Calculated properties

formula & symmetry & method & remark & result \\
\hline
Ta2MoSe2Te4 & No. 156 & rev-vdW-DF2 & - & unit-cell volume (9 atoms) 228.6 Å³ \\
Ga4P3Sb & No. 160 & GFN1-xTB (tight binding) & - & volume of the conventional unit cell (hexagonal axes) 575.8 Å³; number of formula units Z 3; volume per atom 23.99 Å³ \\
B2AsP & No. 115 & HSE06 & - & volume of the conventional unit cell 50.15 Å³; number of formula units Z 1 \\
BiW2O7 & No. 2 & r²SCAN+U & - & volume of the unit cell 266.0 Å³; number of atoms in the cell 20 \\
Sc2BeZn3 & No. 166 & r2SCAN & - & conventional cell volume (hexagonal axes, 18 atoms) 281.2 Å³; volume per atom 15.62 Å³ \\
MnPt2Zn8 & Immm & r²SCAN+rVV10 & not the ground state & unit cell volume (22 atoms) 315.3 Å³ \\
TiLi & No. 129 & HSE06 & - & unit cell volume 75.48 Å³; number of formula units Z 2; volume per atom 18.87 Å³ \\
PbFCl-type YSF & - & B3PW91 & - & cell volume 97.22 Å³; number of formula units Z 2; volume per atom 16.20 Å³ \\
BaLaMgSbO6 & No. 216 & r2SCAN & - & cell volume 519.2 Å³; number of formula units Z 4 \\
ordered Mg0.5Zn0.5Be2N2 & No. 164 & HSEsol & - & unit-cell volume (10 atoms) 74.60 Å³; volume per atom 7.460 Å³ \\
Sn2TiS4Se2 & P3m1 & LDA & - & cell volume 191.5 Å³; number of formula units Z 1 \\
PdAu & No. 166 & AM05 & - & cell volume (hexagonal axes) 94.00 Å³; number of formula units Z 3 \\
PbTcO3 & No. 74 & r2SCAN & - & cell volume (20 atoms) 252.6 Å³ \\
Tl3In3Se2S4 & C2/m & r2SCAN & - & cell volume V 606.0 Å³; number of formula units Z 2 \\
Ta4MoS10 & R3m & rVV10 & - & cell volume (hexagonal axes) 884.6 Å³; number of formula units Z 3; volume per atom 19.66 Å³ \\
DyVB4 & No. 55 & PBE & - & unit cell volume (Z = 4) 240.5 Å³ \\
Mn5Ir3 & No. 65 & r2SCAN & - & conventional cell volume (Z = 2) 221.0 Å³ \\
LaIr3 & No. 166 & r2SCAN & - & unit cell volume (hexagonal axes) 669.5 Å³; number of formula units Z 9; volume per atom 18.60 Å³ \\
Sr3Ga3Al & C2/m & r²SCAN+rVV10 & - & cell volume V 771.4 Å³; number of atoms in the cell 28 \\
InGaN2 & Cm & PET-OMAD-S (machine-learned potential) & - & cell volume 319.3 Å³; number of atoms in the cell 24 \\
Si4C3Sn & No. 160 & PET-OMat-S (machine-learned potential) & - & unit cell volume (hexagonal axes) 336.3 Å³; number of atoms in the cell 24 \\
MoSi2C3 & No. 44 & SevenNet-l3i5 (machine-learned potential) & - & unit cell volume 134.8 Å³; number of atoms in the cell 12 \\
GdCu2O4 & No. 88 & HISS & - & volume of the unit cell 309.7 Å³; number of atoms in the cell 28 \\
RbBaInAs2 & C2/m & HSE06 & - & volume of the conventional unit cell (Z = 4) 689.8 Å³; volume per atom 34.49 Å³ \\